With r²SCAN+U, we obtain for magnesium manganese oxide (Mg5Mn3O8) [No. 166] a unit cell volume (hexagonal axes) of 478.1 Å³ and a number of atoms in the cell of 48.